Computed values

crystal  space group  system  theory  remark  result
Ni2Pd2Pt5  C2/m  -  DFT-r2SCAN  -  V_zz(Ni) 3.49 ×10²¹ V/m²; nickel electric field gradient (EFG) asymmetry parameter 0.20; size of the Ni NMR quadrupolar coupling C_Q 13.7 MHz; highest Ni NQR frequency 6.88 MHz; V_zz(Pd) -1.09 ×10²¹ V/m²
MgMnInS4  Imma  -  DFT-HSE06  -  computed E_gap 0.0 eV
uzonite (tetraarsenic pentasulfide)  -  -  PBEsol+D3  doubtful: it includes the strain energy of another functional's geometry  formation energy from the elements -0.1 eV per atom
TaW2Co2NiB3  P21/c  (011) surface, no spin  DFT-r2SCAN  -  specific surface energy 3.6 J/m^2
Sc4Co3Ir  Pmmm  -  DFT-r2SCAN  -  g(E_F) 0.25 per eV per atom
CoAsS  Pmn21  -  DFT-r2SCAN  -  formation energy from the elements -0.5 eV per atom
Sr3ZnPdO6  R-3c  -  DFT-r2SCAN  -  bulk elastic modulus 120 GPa
La2O2Se  P-3m1  La vacancy, in the growth that favours it most  r2SCAN with HSE06 band edges  -  defect formation energy of the +1 charge state for E_F at the valence band edge 2.90 eV; defect formation energy of the 0 charge state for E_F at the valence band edge 4.08 eV; defect formation energy of the -1 charge state for E_F at the valence band edge 4.77 eV; defect formation energy of the -2 charge state for E_F at the valence band edge 5.54 eV; defect formation energy of the -3 charge state for E_F at the valence band edge 6.53 eV
RbTl2NpBr6  P21/c  -  r2SCAN+U  -  formation energy from the elements -1.6 eV per atom
PaRu3  Pm-3m  -  DFT-r2SCAN  -  V_zz(Pa) 0.00 ×10²¹ V/m²; V_zz(Ru) -9.56 ×10²¹ V/m²; ruthenium electric field gradient (EFG) asymmetry parameter 0.00; size of the Ru NMR quadrupolar coupling C_Q 106 MHz; highest Ru NQR frequency 31.9 MHz
Pb4HgS2Se3  R3m  -  DFT-PBEsol  -  directional harmonic mean hole mass ⟨1/m_h*⟩⁻¹ 0.579 mₑ
FeNi6Rh  P-6m2  -  DFT-r2SCAN  -  g(E_F) 0.93 per eV per atom
Au5Zn4Pb  P4/mmm  on the lattice of Au5Zn4Ge  DFT-r2SCAN  -  electronic DOS in a window of about ±0.2 eV centered on the Fermi energy 0.252 states/eV per atom
Ba2Cu2Te2S  C2/m  -  r2SCAN+rVV10  -  C11 95.3 GPa; C12 14.7 GPa; C13 29.2 GPa; C22 94.4 GPa; C23 39.9 GPa; C33 63.7 GPa
La3Pd4Zn4  C2/m  -  DFT-r2SCAN  -  mean atoms-in-molecules (AIM) charge on La 1.54 e; mean atoms-in-molecules (AIM) charge on Pd -1.09 e; mean atoms-in-molecules (AIM) charge on Zn -0.06 e
Cu9Au2Ge  P4/mmm  -  DFT-r2SCAN  -  density of states at the Fermi level with spin-orbit coupling 0.30 per eV per atom